Simulation summary

Calculations on tetragonal Au4Si (#121) with r2SCAN meta-GGA yield a cell volume of 180.7 Å³ and a number of atoms in the cell of 10.
With optB88-vdW, we obtain for monoclinic Pt2HfSe3S2Te (#8) a unit-cell volume (Z = 2) of 426.6 Å³.
With DFT (PBE), we obtain for hcp Mg a unit-cell volume of 45.77 Å³ and a number of atoms in the cell of 2.
With DFT-LDA, we obtain for cubic NiW3 (#221) a unit-cell volume of 56.18 Å³ and a number of formula units Z of 1.
Calculations on orthorhombic Ge3SeTe2 (#71) with r2SCAN meta-GGA yield a cell volume V (Z = 2) of 301.5 Å³ and a volume per atom of 25.13 Å³.
Calculations on monoclinic SnSi5Ge5C (#6) with r2SCAN meta-GGA yield a unit cell volume of 244.2 Å³ and a number of formula units Z of 1.
Calculations on orthorhombic Au3Ba2Ge5 (#72) with r2SCAN meta-GGA yield a conventional cell volume (Z = 4) of 910.0 Å³.
Calculations on monoclinic PbThS3 (#11) with r2SCAN meta-GGA yield a unit cell volume (Z = 2) of 258.2 Å³.